Simulation summary

Within DFT-PBEsol, SnTi (space group I4/mmm) is found to have a cell volume V (8 atoms) of 168.7 Å³.
Within DFT-r2SCAN, AlO(OH) (space group Cmc21) is found to have a unit-cell volume (16 atoms) of 128.2 Å³.
Within HISS, BiAgCa (space group P63mc) is found to have a cell volume (6 atoms) of 160.8 Å³.
TaCo2Si2 (space group I4/mmm) was studied in HISS+SOC, where its volume of the conventional unit cell (10 atoms) equals 121.1 Å³.
Within DFT-PBEsol, Ti3Zr2HfN6 (space group C2/m) is found to have a cell volume (24 atoms) of 255.0 Å³.
Within DFT-r2SCAN, rhombohedral indium sesquioxide is found to have a cell volume V (hexagonal axes) of 384.8 Å³ and a number of formula units Z of 6.
Within DFT-r2SCAN, Ga2ScCa (space group P4/mmm) is found to have a volume of the unit cell (4 atoms) of 85.00 Å³.
Within r²SCAN+rVV10, TaTe2 (space group Pnma) is found to have a cell volume of 321.1 Å³, a number of formula units Z of 4 and a volume per atom of 26.76 Å³.
CuScO2 (space group P2/c) was studied in DFT-HSE06, where its unit-cell volume equals 98.16 Å³ and its number of formula units Z equals 2.
Pd2Li4GeTe (space group P-4m2) was studied in r²SCAN+rVV10, where its unit cell volume equals 120.3 Å³ and its number of formula units Z equals 1.
HgSe2 (space group Pa-3) was studied in PBE+D3(BJ), where its volume of the conventional unit cell (Z = 4) equals 309.0 Å³.
AlPt2Lu2 (space group Immm) was studied in DFT-r2SCAN, where its cell volume V equals 197.5 Å³ and its number of atoms in the cell equals 10.